First-principles data

Mg3S2Se (P63mc); LDA (remark: doubtful: it includes the strain energy of another functional's geometry); ΔEf: -1.42 eV atom⁻¹